We ran DFT-PBEsol on ordered ScGa0.5Al1.5 (space group R-3m) and found that its elastic constant C33 is 188.6 GPa, its elastic constant C44 is 73.78 GPa, its Hill-averaged Poisson ratio is 0.188, its isotropic aggregate V_P is 7.069 km/s, its S-wave velocity of the polycrystalline material is 4.380 km/s and its elastic Debye temperature θ_D is 554.3 K. When GaAl5P3Sb3 (space group Pmm2) is calculated with DFT-PBEsol, the V/N is 24.4 Å³ per atom. When BaMg2Pd3 (space group P6/mmm) is calculated with DFT (r2SCAN), the Ba 5d partial density of states at the Fermi level per eV per Ba atom is 0.52 and the Pd 4d partial density of states at the Fermi level per eV per Pd atom is 0.10. We ran r2SCAN+rVV10 on GaAl2SnSe6 (space group C2/c) and found that its electron m* at 12° relative to [10−1] is 0.97 m₀, its electron m* at 26° relative to [101] is 2.6 m₀ and its b-axis electron effective mass is 3.6 m₀.